Q: What does DFT (r2SCAN) give for the 151Eu Mössbauer spectrum of EuC10 [Im-3]?
A: The Eu Mössbauer isomer shift with respect to EuF3 is -14.3 mm/s, the Eu quadrupole interaction eQV_zz is -7.03 mm/s, the electric field gradient Vzz at Eu is -5.59 ×10²¹ V/m² and the electric field gradient asymmetry η at the europium nucleus is 0.65.

Task: estimate the DFT (r2SCAN) result for the 151Eu Mössbauer spectrum of CoEuTeO6 [P-31c].
Answer: Eu Mössbauer isomer shift with respect to EuF3 -0.2 mm/s